Calculated properties

HfTiP (No. 189) was studied in DFT-r2SCAN, where its unit cell volume equals 143.6 Å³ and its number of formula units Z equals 3.

Within DFT-r2SCAN, CaY2O4 (No. 62) is found to have a unit cell volume of 386.1 Å³, a number of atoms in the cell of 28 and a volume per atom of 13.79 Å³.

Within SevenNet-l3i5 (machine-learned potential), ordered Ge5Sn1.5Si0.5C (No. 8) is found to have a unit cell volume (32 atoms) of 718.2 Å³ and a volume per atom of 22.44 Å³.

Within DFT-PBE, YScAlN3 (P3m1) is found to have a unit cell volume (6 atoms) of 69.32 Å³.

Within optB88-vdW, PbCd2ZnSe4 (No. 6) is found to have a unit cell volume of 243.0 Å³, a number of formula units Z of 1 and a volume per atom of 30.38 Å³.

MoCd12 (No. 204) was studied in DFT-PBEsol, where its unit cell volume equals 534.9 Å³ and its number of formula units Z equals 2.

Within GFN1-xTB (tight binding), cubic aluminum arsenide is found to have a unit cell volume of 173.6 Å³, a number of formula units Z of 4 and a volume per atom of 21.70 Å³.

TiCu (No. 62) was studied in DFT-PBEsol, where its unit cell volume (8 atoms) equals 111.5 Å³.